Simulation summary

Within PBE+D3(BJ), Mo$_2$Se$_3$Te (P3m1) is found to have a unit cell volume of 124.6 Å³, a number of atoms in the cell of 6 and a volume per atom of 20.76 Å³.
MnPo (F$\bar{4}$3m) was studied in r2SCAN+rVV10, where its conventional cell volume (8 atoms) equals 271.2 Å³.
chalcopyrite LiGaTe$_2$ (I$\bar{4}$2d) was studied in r2SCAN+rVV10, where its conventional cell volume equals 471.7 Å³ and its number of atoms in the cell equals 16.
Within DFT (PBE), NpHg (P4/mmm) is found to have a unit cell volume of 47.72 Å³, a number of formula units Z of 1 and a volume per atom of 23.86 Å³.